{"formula": "ScGaN2", "sg": "P-4m2", "xc": "DFT-PBE", "unit cell volume [Å³]": 52.94, "number of formula units Z": 1}
{"formula": "Sr3ZnAl", "sg": "No. 63", "xc": "r2SCAN+rVV10", "unit cell volume (20 atoms) [Å³]": 691.8}
{"formula": "C8H18Cl2N2O2Zn", "sg": "No. 2", "xc": "r2SCAN+rVV10", "unit cell volume [Å³]": 599.3, "number of formula units Z": 2, "volume per atom [Å³]": 9.080}
{"formula": "Er2MgS4", "sg": "No. 227", "xc": "DFT (r2SCAN)", "unit cell volume [Å³]": 1347, "number of atoms in the cell": 56}
{"formula": "NaLiMn(CO3)(PO4)", "sg": "No. 4", "xc": "r2SCAN+U", "unit cell volume [Å³]": 286.8, "number of formula units Z": 2}
{"formula": "Ge5C2F2", "sg": "No. 11", "xc": "r2SCAN+rVV10", "unit cell volume (54 atoms) [Å³]": 994.1, "volume per atom [Å³]": 18.41}
{"formula": "ZrRh2Ni", "sg": "P4/mmm", "xc": "SevenNet-l3i5 (machine-learned potential)", "unit cell volume (4 atoms) [Å³]": 60.16}
{"formula": "rock-salt lanthanum monotelluride", "xc": "AM05", "unit cell volume [Å³]": 263.2, "number of formula units Z": 4}
{"formula": "KTl3CuCl5", "sg": "P-4m2", "xc": "r2SCAN+rVV10", "unit cell volume (20 atoms) [Å³]": 506.4, "volume per atom [Å³]": 25.32}
{"formula": "Fe3(HPO4)2(OH)5·H2O", "sg": "P1", "xc": "r2SCAN+rVV10", "unit cell volume [Å³]": 257.0, "number of atoms in the cell": 28}
{"formula": "Y2InGe", "sg": "Amm2", "xc": "SevenNet-0 (machine-learned potential)", "unit cell volume (8 atoms) [Å³]": 206.6}
{"formula": "LuScGe2", "sg": "Amm2", "xc": "DFT-PBEsol", "unit cell volume [Å³]": 156.2, "number of atoms in the cell": 8}
{"formula": "CoAs", "sg": "P63/mmc", "xc": "DFT-PBEsol", "unit cell volume (4 atoms) [Å³]": 53.08}
{"formula": "CdInCl3", "sg": "Pnma", "xc": "r2SCAN+rVV10", "unit cell volume [Å³]": 514.4, "number of formula units Z": 4, "volume per atom [Å³]": 25.72}
{"formula": "Cd2ZnSeTe2", "sg": "No. 44", "xc": "DFT (LDA)", "unit cell volume [Å³]": 346.1, "number of formula units Z": 2}
{"formula": "SnC2O6", "sg": "No. 21", "xc": "DFT-PBEsol", "unit cell volume (18 atoms) [Å³]": 216.8, "volume per atom [Å³]": 12.04}
{"formula": "La12CoNi9Ir2Al12", "sg": "No. 6", "xc": "r2SCAN+rVV10", "unit cell volume (36 atoms) [Å³]": 715.7}
{"formula": "RbZn4SbAs2", "sg": "R-3m", "xc": "DFT (r2SCAN)", "unit cell volume (hexagonal axes, Z = 3) [Å³]": 578.2}
{"formula": "zirconium orthogermanate", "sg": "No. 113", "xc": "MACE-MPA-0+D3(BJ) (machine-learned potential)", "unit cell volume [Å³]": 135.4, "number of formula units Z": 2, "volume per atom [Å³]": 11.28}
{"formula": "RbAuPo", "sg": "No. 194", "xc": "DFT (LDA)", "unit cell volume [Å³]": 200.5, "number of formula units Z": 2}
{"formula": "La2CoRhN", "sg": "No. 123", "xc": "DFT (r2SCAN)", "unit cell volume (Z = 1) [Å³]": 97.00}
{"formula": "Ba2YLuAu2Te6", "sg": "No. 12", "xc": "DFT-PBEsol", "unit cell volume [Å³]": 727.2, "number of formula units Z": 2}
{"formula": "CsBeAs", "sg": "No. 187", "xc": "r2SCAN+rVV10", "unit cell volume (Z = 1) [Å³]": 77.81}
{"formula": "NbWSe2Te2", "sg": "No. 156", "xc": "r2SCAN+rVV10", "unit cell volume [Å³]": 143.9, "number of formula units Z": 1}